crystal, space group, system, method, formation energy with Fermi level at valence band top (charge +1) [eV], formation energy with Fermi level at valence band top (charge 0) [eV], formation energy with Fermi level at valence band top (charge -1) [eV]
PrOBr, P4/nmm, "Zr on Pr's site, in the growth that favours it most", r2SCAN+rVV10 with HSE06 band edges, -3.03, 1.01, 6.54